Computed values

Q: What does vdW-DF3-opt2 give for Cd3HgS3Se in #6 (remark: doubtful: the gap is so narrow that the bands may be inverted)?
A: The average electron effective mass is 0.04 m_0.

Task: estimate the SCAN+rVV10 result for YVO4 in #141 (under biaxial strain of +2% in the (100) plane, other dimensions fixed).
Answer: average electron effective mass 1.18 m_0

Q: What does r2SCAN+U give for LaMo2O6 in #4?
A: The average electron effective mass is 43.00 m_0.

Task: estimate the r2SCAN+U result for Li2Tl2NiF6 in R-3m.
Answer: average electron effective mass 0.69 m_0

Q: What does DFT (r2SCAN) give for CdAl2O4 in #160?
A: The average electron effective mass is 0.37 m_0.

Task: estimate the DFT (r2SCAN) result for TiRhAs in #216.
Answer: average electron effective mass 0.62 m_0

Task: estimate the r2SCAN+rVV10 result for SrB2O(OH)6·2H2O in #2.
Answer: average electron effective mass 0.55 m_0

Task: estimate the WC result for Sc2InSbO6 in #146 (remark: doubtful).
Answer: average electron effective mass 0.88 m_0

Q: What does DFT (r2SCAN) give for Na3PS3 in #198?
A: The average electron effective mass is 2.50 m_0.

Q: What does DFT (r2SCAN) give for Sr2MnCrN4 in Pmmn?
A: The average electron effective mass is 1.50 m_0.

Q: What does DFT (r2SCAN) give for Gd5Tc2O12 in C2/m?
A: The average electron effective mass is 36.00 m_0.

Task: estimate the r2SCAN+U+rVV10 result for In2GaTiBr6 in #2.
Answer: average electron effective mass 2.60 m_0

Task: estimate the r2SCAN+rVV10 result for FrPu2Cl6 in #12.
Answer: average electron effective mass 22.00 m_0

Q: What does DFT (r2SCAN) give for AgPuF5 in #15?
A: The average electron effective mass is 23.00 m_0.

Q: What does r2SCAN+rVV10 give for C8H9BrOS in #2?
A: The average electron effective mass is 1.50 m_0.

Q: What does DFT-PBEsol give for CsHAs2MoO9 in #14 (remark: doubtful: two programs disagree under PBEsol)?
A: The average electron effective mass is 3.36 m_0.